Computed values

BeSc3C2F3 (P63mc, no. 186) by DFT (r2SCAN) → elastic shear modulus 70 GPa, Young's modulus E 168 GPa
BiCuS (P1, no. 1) by DFT (r2SCAN) → average volume per atom 24 Å³ per atom